Computed values

When the (11-20) surface of Pb2Cd2SnSe5 in R-3m (8.4 Å film) is calculated with TASK, the surface ionisation energy is 4.70 eV.